{"compound": "NbTa2TiO8", "space_group": "Imm2", "method": "GGA-PBEsol", "volume of the unit cell (24 atoms) [Å³]": 273.1}
{"compound": "CoTa3B4", "space_group": "C2/m", "method": "r²SCAN", "volume of the unit cell [Å³]": 331.8, "number of formula units Z": 4}
{"compound": "AuK5O2Te", "space_group": "P4/mmm", "method": "OFR2", "volume of the unit cell (9 atoms) [Å³]": 260.1}
{"compound": "PtTaS4", "space_group": "P2/m", "method": "PBE+D3(BJ)", "volume of the unit cell [Å³]": 114.6, "number of formula units Z": 1}